formula & space group & case & functional & remark & result \\
\hline
PbMg$_5$Se$_6$ & C2/m & - & HSE03 & - & computed minimum vertical band gap 3.031 eV; m$_h$* (harmonic average over directions) 0.607 m₀ \\
MnIrSb6 & C2/m & - & r2SCAN+rVV10 & - & η$_Q$(Mn) 0.96; absolute value of eQV_zz/h at the manganese nucleus 4.99 MHz; highest Mn NQR frequency 1.33 MHz \\
MnPd$_5$Zn$_6$ & Immm & - & r²SCAN & - & average volume per atom 14.0 A^3/atom \\
YHfPd6 & P63/mmc & (20-21) surface & r²SCAN & - & surface energy per unit area 1.83 J/m² \\
CuSbTe2 & R-3m & - & r2SCAN+rVV10 & - & shortest Cu–Te distance 2.80 Å; shortest Sb–Te distance 3.07 Å \\
Sr$_2$Pd$_4$In$_3$Sb & P-4m2 & - & r²SCAN & - & partial DOS of Sr 4d states at E$_F$ per eV and Sr atom 0.32; partial DOS of Pd 4d states at E$_F$ per eV and Pd atom 0.18; partial DOS of In 5s states at E$_F$ per eV and In atom 0.078; partial DOS of In 5p states at E$_F$ per eV and In atom 0.47; partial DOS of Sb 5s states at E$_F$ per eV and Sb atom 0.047; partial DOS of Sb 5p states at E$_F$ per eV and Sb atom 0.32 \\
Cs2Ti2O5 & C2/m & - & r²SCAN & - & computed E$_{gap}$ 3.91 eV \\
Sr2Ca3Si7 & P-62m & - & r²SCAN & - & ε$_1$ at 633 nm 9.7; imaginary permittivity ε″ at 633 nm 8.8 \\
Zn$_4$B$_6$O$_{12}$Te & I-43m & conduction-band electrons & HSE06 with spin–orbit coupling & - & thermoelectric power at 600 K and a carrier density of 1e+18 cm⁻³ -478 μV K⁻¹; thermoelectric power at 600 K and a carrier density of 1e+19 cm⁻³ -283 μV K⁻¹; thermoelectric power at 600 K and a carrier density of 1e+20 cm⁻³ -114 μV K⁻¹ \\
MgHgZnCdTe$_4$ & Cm & -3% biaxial strain in the (010) plane & r2SCAN+D4+SOC & - & average volume per atom 31.8 A^3/atom \\
NaMgBeF$_5$ & C2/c & - & r²SCAN & - & shortest Be–F distance 1.56 Å; shortest Mg–F distance 1.90 Å; shortest Na–F distance 2.17 Å \\
MgFe$_4$(PO$_4$)$_4$ & P-1 & - & r2SCAN+U & - & largest sphere-integrated spin magnetic moment 3.87 μ_B \\
Eu2TcH6 & Fm-3m & - & HSE & - & computed minimum direct energy gap 0.87 eV \\
olivine iron thiosilicate & - & - & r²SCAN & - & elastic tensor component C$_{11}$ 112 GPa; elastic tensor component C$_{12}$ 44.2 GPa; elastic tensor component C$_{13}$ 42.3 GPa; elastic tensor component C$_{22}$ 115 GPa; elastic tensor component C$_{23}$ 38.4 GPa; elastic tensor component C$_{33}$ 160 GPa \\
PbSiGe$_6$ & I-4 & -2.25% biaxial strain in the (110) plane, other dimensions held & r²SCAN & - & E$_{strained}$ − E$_{unstrained}$ 14.00 meV atom⁻¹; mean in-plane stress σ$_∥$ (positive = tensile) -4.074 GPa \\
ZrNiZn2 & Pmmn & - & r²SCAN & - & hyperbolic window width 0.00 eV; average imaginary part of the interband relative permittivity (800–2500 nm) 46 \\
Tl₂Pm₂US₆ & No. 12 & - & r2SCAN+rVV10 shifted to the HSE06 gap & - & index of refraction at 589 nm for light polarized perpendicular to the ab-plane 2.36; index of refraction at 3° to the a-axis for a wavelength of 589 nm 2.43; principal refractive index at 589 nm approximately along b* 2.46 \\
Gd$_6$CoCl$_{10}$ & P-1 & - & r2SCAN+rVV10 shifted to the HSE06 gap & - & refractive index extrapolated to infinite wavelength 2.43; ε$_{inf}$ 5.93; index of refraction n for 589 nm light 2.21; birefringence Δn at long wavelengths 0.195; 589 nm birefringence 0.411; optical absorption edge at 1 μm⁻¹ (direct transitions only) 1.21 eV \\
Sc$_2$AuAs & Cmcm & - & r²SCAN & - & average QTAIM atomic volume of Sc 11.3 Å³; average QTAIM atomic volume of Au 29.7 Å³; average QTAIM atomic volume of As 30.1 Å³ \\
cubic Cu$_3$TaS$_4$(110) covered by rhombohedral CaPdF$_6$(01-12) & - & - & r2SCAN+rVV10 & - & ideal work of separation (W$_{sep}$) 0.59 J/m²; minimum interfacial distance 1.88 Å; interfacial dipole shift 1.68 eV \\
CaLuHf$_2$N$_4$ & R-3m & - & r²SCAN & - & smallest eigenvalue of the plasma frequency tensor 3.65 eV; ratio of the second-largest to the largest principal plasma energy 1; solar absorptance α$_s$ (flat surface) 49 %; light transmittance τ$_v$ of a layer of thickness 10 nm under daylight illumination 95 %; negative of the ratio of the real to the imaginary part of the permittivity at 633 nm 0.00; 633 nm reflectivity 11 % \\
ScMo2B2 & P4/mbm & - & r²SCAN & - & average imaginary part of the interband relative permittivity (800–2500 nm) 22 \\
amorphous Si$_{0.65}$Mg$_{0.35}$O$_x$N$_y$ (N/(N+O) = 0.5) & - & - & r2SCAN with HSE06's shift & a learned potential made the glass & computed Tauc optical gap 5.21 eV; real part of the refractive index at 633 nm 1.799 \\
CoCu$_2$Al$_4$(010) surface & Cm & 6.9 Å film & r²SCAN & - & computed E$_{gap}$ 0.00 eV \\